DFT (r2SCAN) predicts that Ba2MgGe2O7 (P-421m, no. 113) has a directionally averaged linear thermal expansion coefficient αL at 100 K of 4.9 ppm/°C, a directionally averaged linear thermal expansion coefficient αL at 200 K of 7.3 ppm/°C, a directionally averaged linear thermal expansion coefficient αL at room temperature of 8.5 ppm/°C, a directionally averaged linear thermal expansion coefficient αL at 400 K of 9.1 ppm/°C, a directionally averaged linear thermal expansion coefficient αL at 500 K of 9.5 ppm/°C and a directionally averaged linear thermal expansion coefficient αL at 700 K of 9.9 ppm/°C.